| crystal | symmetry | case | theory | computed widest gap near the Fermi level [eV] | computed gap between filled and empty levels [eV] |
|---|---|---|---|---|---|
| Cs2CdSnCl6 | Fm-3m | Br substituting for Cl, 1 in 18 | DSH+SOC | 3.667 | 3.667 |